Computed values

Cu(111)/In2O3(01−12) (corundum type) interface | r²SCAN+rVV10 with HSE06 band edges | n-type Schottky barrier height: -0.03 eV
V3B2(201)/CuBSe2(101) contact, fit 2 | r²SCAN+rVV10 with HSE06 band edges (remark: this method failed a lab check: a barrier's change between two metals on one substrate) | n-type Schottky barrier height: 1.21 eV | p-type Schottky barrier height: 1.13 eV
P-3m1 TiSe2(0001) on Fm-3m RbCl(100) | r²SCAN+rVV10 with HSE06 band edges (remark: this method failed a lab check: a barrier's change between two metals on one substrate) | n-type Schottky barrier height: 4.62 eV | p-type Schottky barrier height: 1.67 eV
ZrB12 on AlN(10-10) | r²SCAN with HSE06 band edges (remark: this method failed its lab check) | n-type Schottky barrier height: 1.94 eV | p-type Schottky barrier height: 3.67 eV
ReO3 contact on SiGe(001) | r²SCAN with HSE06 band edges (remark: this method failed its lab check) | n-type Schottky barrier height: 0.94 eV | p-type Schottky barrier height: 0.09 eV
P41212 Ti5Si4(100) on R-3m NaTmS2(0001) | r²SCAN+rVV10 with HSE06 band edges (remark: this method failed a lab check: a barrier's change between two metals on one substrate; 4f levels left out) | n-type Schottky barrier height: 0.67 eV | p-type Schottky barrier height: 2.50 eV
W2B(101)/ZnTe(110) contact | r²SCAN+rVV10 with HSE06 band edges (remark: this method failed a lab check: a barrier's change between two metals on one substrate) | n-type Schottky barrier height: 1.12 eV | p-type Schottky barrier height: 0.91 eV
Zn on InGaP2(001) | r²SCAN with HSE06 band edges (remark: this method failed a lab check: a barrier's change between two contacts on one III–V crystal; this method failed a lab check: a barrier's change between two nitrides or other such compounds on Si or Ge) | n-type Schottky barrier height: 0.89 eV | p-type Schottky barrier height: 0.84 eV
Pt2Ge contact on 3C-SiC(110) | r²SCAN with HSE06 band edges (remark: this method failed its lab check) | n-type Schottky barrier height: 0.58 eV | p-type Schottky barrier height: 1.65 eV
HfIr3(100)/BaS(100) contact | r²SCAN+rVV10 with HSE06 band edges (remark: this method failed a lab check: a barrier's change between two metals on one substrate) | n-type Schottky barrier height: 0.330 eV | p-type Schottky barrier height: 2.74 eV
Cd contact on AlN(000-1) | r²SCAN with HSE06 band edges (remark: this method failed its lab check) | n-type Schottky barrier height: 3.84 eV | p-type Schottky barrier height: 1.77 eV
NbIr3(111)/NdBO3(011) contact | r²SCAN+rVV10 with HSE06 band edges (remark: this method failed a lab check: a barrier's change between two metals on one substrate; 4f levels left out) | n-type Schottky barrier height: 3.35 eV | p-type Schottky barrier height: 3.07 eV
substitutional Pt on the Pd site at the Pd(001)/GaAs(001) interface, 1.56×10¹⁴ atoms/cm² | r²SCAN (remark: an idealized interface; this method failed its lab check on Si and Ge) | n-type Schottky barrier height: 0.56 eV | p-type SBH: 0.40 eV
C49-TiSi2 contact on Si(111), with S segregation | r²SCAN with HSE06 band edges (remark: this method failed its lab check) | n-type Schottky barrier height: 0.45 eV | p-type Schottky barrier height: 0.67 eV
Pt contact on Si(110) | r²SCAN with HSE06 band edges | n-type Schottky barrier height: 0.659 eV | p-type Schottky barrier height: 0.460 eV [expt.: Pt on Si: Schottky barrier for electrons = 0.9 eV (300 K, n-type, highest reported value), Schottky barrier for holes = 0.25 eV (p-type; thin platinum silicide layer forms at interface)]
Sr contact on F-terminated diamond(110) | r²SCAN with HSE06 band edges (remark: this method failed its lab check) | n-type Schottky barrier height: 1.28 eV | p-type Schottky barrier height: 4.02 eV
Mg contact on BP(001) | r²SCAN with HSE06 band edges (remark: this method failed a lab check: a barrier's change between two contacts on one III–V crystal; this method failed a lab check: a barrier's change between two nitrides or other such compounds on Si or Ge) | n-type Schottky barrier height: 0.65 eV | p-type Schottky barrier height: 1.30 eV
NbCr2 on InGaP2(001) | r²SCAN with HSE06 band edges (remark: this method failed its lab check) | n-type Schottky barrier height: 0.62 eV | p-type Schottky barrier height: 1.12 eV
Ag3Sn(001)/HfS2(0001) contact | r²SCAN+rVV10 with HSE06 band edges (remark: this method failed a lab check: a barrier's change between two metals on one substrate) | n-type Schottky barrier height: 0.24 eV | p-type Schottky barrier height: 1.60 eV
LuPd(100)/Ba3As14(011) contact | r²SCAN+rVV10 with HSE06 band edges (remark: this method failed a lab check: a barrier's change between two metals on one substrate) | n-type Schottky barrier height: 0.96 eV | p-type Schottky barrier height: 0.79 eV
Nb3Ga2 contact on ZnO(10-10) | r²SCAN with HSE06 band edges (remark: this method failed its lab check) | n-type Schottky barrier height: -0.03 eV | p-type Schottky barrier height: 2.53 eV
VNi3(101)/Cu2HgSiSe4(110) contact | r²SCAN+rVV10 with HSE06 band edges (remark: this method failed a lab check: a barrier's change between two metals on one substrate) | n-type Schottky barrier height: 0.13 eV | p-type Schottky barrier height: 0.91 eV
Nb3S4(11-20)/GaGeTe(0001) contact | r²SCAN+rVV10 with HSE06 band edges (remark: this method failed a lab check: a barrier's change between two metals on one substrate) | n-type Schottky barrier height: 0.25 eV | p-type Schottky barrier height: 0.55 eV
Ti(11-20) contact to single-layer HfSe2 | r²SCAN+rVV10 with HSE06 band edges (remark: the sheet didn't stay whole; this method failed a lab check: a barrier's change between two contacts, against spectra) | n-type Schottky barrier height: 0.391 eV | p-type Schottky barrier height: 0.745 eV
ScZn12 contact on GaP(110) | r²SCAN with HSE06 band edges (remark: this method failed its lab check) | n-type Schottky barrier height: 1.08 eV | p-type Schottky barrier height: 1.15 eV
Cu contact on AlGaSb2(110) | r²SCAN with HSE06 band edges (remark: this method failed a lab check: a barrier's change between two contacts on one III–V crystal; this method failed a lab check: a barrier's change between two nitrides or other such compounds on Si or Ge) | n-type Schottky barrier height: 0.409 eV | p-type Schottky barrier height: 0.439 eV
TiAl3(112)/c-BN(110) contact | r²SCAN+rVV10 with HSE06 band edges (remark: this method failed a lab check: a barrier's change between two metals on one substrate) | n-type Schottky barrier height: 2.82 eV | p-type Schottky barrier height: 2.98 eV
Pt(100)/Ca4Al6O13(100) contact | r²SCAN+rVV10 with HSE06 band edges (remark: this method failed a lab check: a barrier's change between two metals on one substrate) | n-type Schottky barrier height: 3.85 eV | p-type Schottky barrier height: 1.74 eV
TiNi2Ga contact on GaN(0001) | r²SCAN with HSE06 band edges (remark: this method failed its lab check) | n-type Schottky barrier height: 1.58 eV | p-type Schottky barrier height: 1.58 eV
Cr(110)/TiO2(101) (rutile type) interface | r²SCAN+rVV10 with HSE06 band edges | n-type Schottky barrier height: 0.36 eV
Hf(0001)/AlInN2(110) [wurtzite (10-10)] contact, fit 2 | r²SCAN+rVV10 with HSE06 band edges (remark: this method failed a lab check: a barrier's change between two metals on one substrate) | n-type Schottky barrier height: 0.284 eV | p-type Schottky barrier height: 2.23 eV
Cd(0001)/RbLaSe2(0001) contact | r²SCAN+rVV10 with HSE06 band edges (remark: this method failed a lab check: a barrier's change between two metals on one substrate) | n-type Schottky barrier height: 2.72 eV | p-type Schottky barrier height: 0.153 eV